a learned potential, on a structure that the potential relaxed and DFT didn't predicts that CaBe2B2O6 (No. 2) has a volume by a learned potential, on a structure that it relaxed and DFT didn't of 9.39 Å³ per atom, a formation energy by a learned potential, on a structure that it relaxed and DFT didn't of -3.048 eV per atom and an energy above rivals by a learned potential, on a structure that it relaxed and DFT didn't of 49 meV per atom. a learned potential, on a structure that the potential relaxed and DFT didn't predicts that SrPdGe2 (No. 63) has a volume by a learned potential, on a structure that it relaxed and DFT didn't of 21.24 Å³ per atom, a formation energy by a learned potential, on a structure that it relaxed and DFT didn't of -0.666 eV per atom and an energy above rivals by a learned potential, on a structure that it relaxed and DFT didn't of 16 meV per atom.